{"compound": "Ga2BiSb", "space_group": "I-42d", "method": "r2SCAN+rVV10", "reflectance (450 nm) [%]": 40, "reflectance (550 nm) [%]": 40, "reflectance (633 nm) [%]": 46, "reflectance (650 nm) [%]": 46}
{"compound": "CdTi2C MAX phase", "method": "r2SCAN", "reflectance (450 nm) [%]": 46, "reflectance (550 nm) [%]": 41, "reflectance (633 nm) [%]": 47, "reflectance (650 nm) [%]": 49}